First-principles data

r2SCAN run on monoclinic Ga₂AgSr₈ [Cm] finished: heat of formation = -0.15 eV per atom
r2SCAN+U run on triclinic vanadium(IV) oxide [P1̄] finished: heat of formation = -2.44 eV per atom; vs experiment: VO2 (α): formation enthalpy -713.7 kJ/mol (298 K)
LDA run on cubic GeTe [Fm-3m] finished: heat of formation = -0.10 eV per atom; vs experiment: GeTe (R3m): formation enthalpy -33.4 kJ/mol (298 K)
LDA run on cubic neptunium monotelluride [Fm3̄m] finished: heat of formation = -0.16 eV per atom
r2SCAN+U run on Cr6O11 [P-1] finished: heat of formation = -2.15 eV per atom
r2SCAN+rVV10 run on tetragonal Hg₂Cd₃SeTe₄ [I4̄m2] finished: heat of formation = -0.37 eV per atom
r2SCAN run on orthorhombic Al₄ZnMgO₈ [Amm2] finished: heat of formation = -3.00 eV per atom
rVV10 run on trigonal Zn₃Cd₂BeTe₆ [P3m1] finished: heat of formation = -0.36 eV per atom